Simulation summary

Compound & Symmetry & System & Functional & Remark & Result \\
\hline
BaAgSF & No. 129 & H interstitial defect (H_i) & r2SCAN with HSE06 band edges & further charges may be stable & (+1/-1) CTL above the VBM 1.69 eV; (+1/-1) CTL below the CBM 0.83 eV \\
CoIr5Si3 & No. 119 & - & HSE12s & doubtful & net magnetic moment μ 0.2 Bohr magnetons per atom \\
CuMg2GaS4 & No. 82 & elements: metals & DFT (r2SCAN) & - & formation energy of the most stable exchange antisite pair 0.30 eV \\
amorphous Y40O60 & - & Hf-for-Y substitution (HfY), site-averaged, EF at VBM, referenced to hcp Hf and hcp Y & DFT (r2SCAN) & the same calculation in HSE06 failed its lab check; a learned potential made the glass & formation energy in charge state +1 -2.33 eV; formation energy in charge state 0 1.46 eV; formation energy in charge state -1 5.35 eV \\
thallium monoiodide & No. 63 & - & r2SCAN+rVV10 shifted to the HSE06 gap & - & calculated excess of the optical onset over the energy gap 0.08 eV; photon energy at which the direct absorption coefficient reaches 10 μm⁻¹ 3.30 eV; α at 589 nm (direct transitions only) 0.00 per μm; ideal PCE at 0.5 μm absorber thickness (direct transitions only) 8.4 % \\
LiCuInAlTe2S2 & No. 1 & - & DFT (r2SCAN) & - & average electron effective mass 0.23 m0 \\
amorphous Si54La40Zr6 oxide & - & - & r2SCAN+rVV10 & a learned potential made the glass; this method failed its lab check; its conductivities tend to be low & κAF(300 K) 0.630 W/mK; thermal diffusivity (300 K) 0.313 mm²/s \\
Ag4Au3Zn & No. 71 & - & DFT (r2SCAN) & - & 450 nm reflectance 65 %; 550 nm reflectance 88 %; 633 nm reflectance 93 %; 650 nm reflectance 93 % \\
Ag3IrBr8 & No. 166 & - & r2SCAN+rVV10 & - & worst-axis resistivity scaling figure of merit ρ0 × λ 37.2 ×10⁻¹⁶ Ω m² \\
SrAg2SiSe4(011) surface & No. 23 & terminated by a half-occupied layer of Sr, with Se beneath, from the bulk band edges & hybrid DFT (HSE06) & - & E_vac − E_VBM 3.4 eV \\
Sr5In2Bi & No. 140 & - & DFT (r2SCAN) & - & Sr-4d N(EF) per eV per Sr atom 0.34; In-5s N(EF) per eV per In atom 0.012; In-5p N(EF) per eV per In atom 0.56; Bi-6s N(EF) per eV per Bi atom 0.005; Bi-6p N(EF) per eV per Bi atom 0.085 \\
BaBiNbO6 & No. 163 & - & DFT (r2SCAN) & - & electric field gradient (EFG) Vzz at barium nuclei -2.72 ×10²¹ V/m²; asymmetry parameter of the electric field gradient at Ba 0.00; Ba quadrupolar coupling constant CQ (absolute value) 15.5 MHz; highest ν_NQR(Ba) 7.75 MHz; electric field gradient (EFG) Vzz at bismuth nuclei 4.13 ×10²¹ V/m²; asymmetry parameter of the electric field gradient at Bi 0.00 \\
Ra2HgSn & Fm-3m & - & DFT (r2SCAN) & - & n-type DOS effective mass 0.76 m0; 300 K effective density of conduction-band states NC 1.6e+19 cm^-3; E_CB2 − E_CB1 0.96 eV; hole effective mass mh* 0.77 m0; effective hole mass for density of states calculations 2.6 m0; effective density of states in the valence band at 300 K 1e+20 cm^-3 \\
RuPt & No. 129 & Zn-for-Pt substitution (ZnPt), site fraction 1/16 & DFT (PBEsol) & - & near-Fermi-level density of states (DOS, window half-width ≈ 0.4 eV) 0.901 states/eV per atom \\
La21Mn8Si7C12 & No. 225 & - & DFT (r2SCAN) & - & electric field gradient (EFG) Vzz at manganese nuclei 2.51 ×10²¹ V/m²; asymmetry parameter of the electric field gradient at Mn 0.00; Mn quadrupolar coupling constant CQ (absolute value) 20.0 MHz; highest ν_NQR(Mn) 6.01 MHz; electric field gradient (EFG) Vzz at carbon nuclei 1.22 ×10²¹ V/m²; asymmetry parameter of the electric field gradient at C 0.50 \\
Ag2V3TeS6 & No. 38 & - & DFT (r2SCAN) & - & Ag-4d N(EF) per eV per Ag atom 0.031; V-3d N(EF) per eV per V atom 1.09; Te-5s N(EF) per eV per Te atom 0.033; Te-5p N(EF) per eV per Te atom 0.17; S-3p N(EF) per eV per S atom 0.085 \\
CaAu5 & No. 216 & - & DFT (r2SCAN) & - & electrical resistivity at 300 K 31 micro-ohm cm \\
CsAcSiSe4 & P21/m & - & r2SCAN+rVV10 & - & energy above hull (E_hull) 0.0 meV per atom; cohesive energy 4.45 eV atom⁻¹; calculated density 5.21 g cm⁻³; formation energy per atom including spin-orbit coupling -1.556 eV atom⁻¹ \\
AuVO4 & Cc & - & r2SCAN+rVV10 & - & ΔHf -1.4 eV atom⁻¹ \\
MgV2O2(PO4)2 & No. 1 & - & r2SCAN+U & - & first-order pressure coefficient of the electronic gap -7.9 meV/GPa; calculated V(dE_g/dV) 0.86 eV; calculated volume deformation potential of the minimum direct band gap 0.70 eV; logarithmic derivative of the magnetic moment with respect to volume 0.33; bulk modulus under hydrostatic loading 108 GPa \\
CaAg2Si2 & No. 129 & - & DFT (r2SCAN) & - & worst-axis resistivity scaling figure of merit ρ0 × λ 16.9 ×10⁻¹⁶ Ω m² \\
C12H15ClO3 & No. 2 & - & r2SCAN+rVV10 & - & electric field gradient (EFG) Vzz at chlorine nuclei 33.9 ×10²¹ V/m²; asymmetry parameter of the electric field gradient at Cl 0.01; Cl quadrupolar coupling constant CQ (absolute value) 67.1 MHz; highest ν_NQR(Cl) 33.5 MHz \\
isokite (CaMg(PO4)F) & - & temperature: 300 K & DFT (r2SCAN) & - & median heat-carrier MFP 1.9 nm; thermal-conductivity-weighted median phonon group velocity 3.0 km/s; median heat-carrier lifetime 0.75 ps \\
PdPt14Ge & No. 65 & - & DFT (r2SCAN) & - & interband contribution to ε2 at 3 eV 11; interband contribution to ε2 at 5 eV 5.9 \\
Zr3Nb2Sn3 & No. 193 & - & DFT (r2SCAN) & - & 450 nm reflectance 44 %; 550 nm reflectance 50 %; 633 nm reflectance 56 %; 650 nm reflectance 56 % \\
CsKLiBr3 & No. 63 & - & r2SCAN+rVV10 & - & electric field gradient (EFG) Vzz at cesium nuclei 0.40 ×10²¹ V/m²; asymmetry parameter of the electric field gradient at Cs 0.32; Cs quadrupolar coupling constant CQ (absolute value) 0.033 MHz; highest ν_NQR(Cs) 0.007 MHz; electric field gradient (EFG) Vzz at potassium nuclei -0.83 ×10²¹ V/m²; asymmetry parameter of the electric field gradient at K 0.52 \\
2H delafossite AuAlO2(10-10) surface & - & AuO2-terminated, with 2 Al beneath & DFT (r2SCAN) & - & E_surf 1.1 J/m^2 \\
Y4Al4O11 & No. 1 & - & r2SCAN shifted to the HSE06 gap & - & principal index of refraction at λ = 589 nm with vibration direction 27° from c 2.13; refractive index at 589 nm in a direction 36° from the b axis 2.20; principal refractive index at 589 nm (45° from a) 2.31 \\
In5Ga2P5As2 & No. 160 & (0001)-plane biaxial strain: +1.5% & DFT (PBEsol) & - & E(ε) − E(0) 4.640 meV per atom; average in-plane stress (tensile positive) 1.970 GPa \\
MgHgTe2 & No. 31 & - & HSE06+SOC & - & electrical conductivity per relaxation time σ/τ of the undoped material at 600 K 4.9e-05 ×10¹⁸ per Ω m s; electrical conductivity per relaxation time σ/τ of the undoped material at 900 K 0.0037 ×10¹⁸ per Ω m s \\
Ba3RhO5 & No. 71 & - & DFT (r2SCAN) & - & bulk elastic modulus 103 GPa \\
VRuPtAu & No. 47 & - & OFR2 & doubtful & volume per atom 15 A^3/atom \\